Calculated properties

Within r2SCAN with HSE06 band edges, the interface between Ni₂In and diamond(110) (remark: this method failed its lab check) is found to have an electron barrier of 4.07 eV and a hole barrier of 1.23 eV.
Within r2SCAN+rVV10 with HSE06 band edges, cubic ScS(100) on an orthorhombic BaGeO₃(001) substrate (remark: this method failed a lab check: a barrier's change between two metals on one substrate) is found to have an electron barrier of 0.225 eV and a hole barrier of 5.28 eV.
Ba(110) on C(111) (diamond structure) was studied in r2SCAN+rVV10 with HSE06 band edges, where its electron barrier equals 3.39 eV.
Within r2SCAN+rVV10 with HSE06 band edges, hexagonal Ti₂AlC(0001) on a cubic GaP(110) substrate (remark: this method failed a lab check: a barrier's change between two metals on one substrate) is found to have an electron barrier of 1.06 eV and a hole barrier of 1.15 eV.